Computed values

Cd₄TeSeS₂ [I4̄2m], missing S atom (v(S))
functional: DD-RSH-CAM
remark: further charges may be stable
transition level (0/+2) above E_v: 1.48 eV
transition level (0/+2) below E_c: 0.55 eV